[PET-MAD-S 1.6 (machine-learned potential)] platinum(II) sulfide (P4₂/mmc) (remark: without LO-TO splitting): highest optical phonon frequency at Γ = 478 1/cm
[HSE06] OSZn₂ (I4̄2d), H interstitial: (+/0) CTL above the VBM = 2.53 eV, (+/0) CTL below the CBM = 0.03 eV
[PBEsol] Al₅Ir (Pmmm): atomic volume = 15.0 A^3/atom
[r2SCAN] TmCuAs2 (P4/nmm): plasma frequency = 5.47 eV, rms band velocity at the Fermi level = 11.0 ×10⁵ m/s, ρ_0 × λ = 20.1 ×10⁻¹⁶ Ω m², ħω_p,min = 1.26 eV, maximum Drude plasma frequency = 6.64 eV, product of resistivity and electron mean free path along the most favourable axis = 13.7 ×10⁻¹⁶ Ω m²
[r²SCAN with spin–orbit coupling] SbSeTe (C2/m) (remark: The undoped crystal's own electrons and holes change the coefficient by 10 μV/K or more up to 10¹⁹ per cm³ at 300 K, up to 10²⁰ at 600 K and up to 10²⁰ at 900 K, and the second set's often at heavier doping and lower temperature too. Those values, of which some even have their sign reversed, hang on the overlap, and on giving electrons and holes the same relaxation time. r2SCAN can close a real gap. HSE06 gives these bands a gap of 0.21 eV): intrinsic thermopower at room temperature = -2 μV K⁻¹, intrinsic thermopower at 600 K = 5 μV K⁻¹, intrinsic thermopower at 900 K = -22 μV K⁻¹
[r2SCAN] Al₃Pd₄Y₂ (Cmce): minimum palladium–aluminum bond distance d_min = 2.54 Å, minimum yttrium–palladium bond distance d_min = 2.98 Å
[PBEsol] aluminum nitride (F4̄3m), at a pressure of 6 GPa (remark: doubtful): hole conductivity effective mass (directional harmonic mean) = 0.654 mₑ
[r2SCAN] Al₄CoMg (Pmma): plasma frequency = 3.98 eV, rms band velocity at the Fermi level = 6.39 ×10⁵ m/s, ρ_0 × λ = 21.6 ×10⁻¹⁶ Ω m², ħω_p,min = 3.20 eV, maximum Drude plasma frequency = 5.17 eV, product of resistivity and electron mean free path along the most favourable axis = 13.3 ×10⁻¹⁶ Ω m²
[r²SCAN with HSE06 band edges] MgZn2Se3 (Cc), Zn vacancy, site 4a at 0.0 0.25 0.5, in the growth that favours it most: ΔE_f(q = +2) with the Fermi energy at the VBM = 1.41 eV, ΔE_f(q = 0) with the Fermi energy at the VBM = 2.50 eV, ΔE_f(q = -1) with the Fermi energy at the VBM = 2.81 eV, ΔE_f(q = -2) with the Fermi energy at the VBM = 4.20 eV
[r2SCAN] Cu₂Pd₅Y₂Zn (P4/mbm): number of 3d electrons per zinc atom in filled states = 10, centre of gravity of the occupied Zn 3d states with respect to the Fermi energy = -7.13 eV
[r2SCAN] Dy₂OS₂ (P2₁/c), at T = 600 K: a-axis lattice thermal conductivity = 1.8 W m⁻¹ K⁻¹, b-axis lattice thermal conductivity = 2.2 W m⁻¹ K⁻¹, κ_lat (c axis) = 1.9 W m⁻¹ K⁻¹
[r²SCAN+U] CoKO₈S₂ (P1̄): largest magnetic moment from the spin density integrated over an atomic sphere = 3.05 μB
[r2SCAN] Al₅As₂P₂Sb (R3m): atomic volume = 23.1 A^3/atom
[r2SCAN] Pd₂ScZn₉ (R3̄m): interband part of Im ε(ω) at a photon energy of 3 eV = 18, interband part of Im ε(ω) at a photon energy of 5 eV = 6.7
[TASK] chalcopyrite As₂BeGe(110) surface, film thickness 7.6 Å: surface electron affinity χ = 4.46 eV
[r2SCAN] BrO₄Sb₂Tl (P4/mmm): formation enthalpy = -1.18 eV per atom
[r2SCAN] Au3In2Sn (P21/m): spectral width of the hyperbolic regime = 0.00 eV, ⟨ε_2^inter⟩ (800–2500 nm) = 68
[rev-vdW-DF2] NbS₄Ta (P2/m) (remark: doubtful: the result may have an error that comes from the set-up or the analysis): 589 nm reflectivity = 24.92 %, n(589 nm) = 1.589, extinction coefficient k at 589 nm = 1.328
[r2SCAN] CaCdGe (P6̄2m): formation enthalpy = -0.58 eV per atom
[r2SCAN] B₃N₆NaRa₄ (Im3̄m): average net Bader charge per Na atom = 0.88 e, average net Bader charge per Ra atom = 1.53 e, average net Bader charge per B atom = 2.07 e, average net Bader charge per N atom = -2.20 e
[r2SCAN] Ge₇Sc₃ (Cmmm): G-modulus = 45.5 GPa, Young's modulus (Y) = 116 GPa, Poisson's ratio = 0.28, calculated density = 5.89 g/cm³, bulk modulus = 85.4 GPa, universal elastic anisotropy (A_U) = 0.35
[r2SCAN] Au₃Sc (Pmmn): (1/ρ)(dρ/dT) at room temperature = 0.35 % per K, specific electrical resistance at 77 K = 2.9 micro-ohm cm, 8 nm wire resistivity at room temperature along the best of three axes = 27 micro-ohm cm, current-weighted average electron MFP ⟨ℓ⟩ at room temperature = 11 nm, transport relaxation time τ_tr (Drude model, 300 K) = 14 fs, κ_e (Wiedemann–Franz, 300 K) = 51 W m⁻¹ K⁻¹
[PBEsol] Rh₃Zn (Pmmm): atomic volume = 13.4 A^3/atom
[r2SCAN] Pd4Pt2Au3 (C2/m): C44 = 71.0 GPa, C55 = 71.0 GPa, C66 = 72.3 GPa, C15 = -0.6 GPa, C25 = -0.5 GPa, C35 = -2.1 GPa